Co₃Si (space group I4/mcm, tetragonal) | r2SCAN meta-GGA | plasma frequency ωp 2.57 eV | root-mean-square Fermi velocity 1.93 ×10⁵ m/s | resistivity–mean free path product (ρλ) 15.5 ×10⁻¹⁶ Ω m² | min. plasma freq. 2.50 eV | ωp,max 2.60 eV | resistivity × MFP along the best axis 14.5 ×10⁻¹⁶ Ω m²
Na2MnGeS4 (space group I-4) | HISS | calculated electronic band gap 4.07 eV
K2BaCeO4 (space group P2/m) | r²SCAN shifted to the HSE06 gap | photon energy hν at the 1 per micron onset of direct absorption 4.28 eV | calculated onset energy in excess of the band gap Eg 0.33 eV | photon energy hν at the 10 per micron onset of direct absorption 4.63 eV | optical absorption coefficient for vertical transitions at a wavelength of 589 nm 0.00 per μm | ideal solar cell efficiency η (thickness L = 0.5 μm, direct absorption) 0.0 %
ordered Sr₀.₅Ca₀.₅Pt₂ (space group F-43m, cubic) | r2SCAN meta-GGA | G 58.7 GPa | elastic modulus 154 GPa | Poisson's ratio σ 0.31 | crystal density 13 g/cc | incompressibility K 139 GPa | universal anisotropy 0.17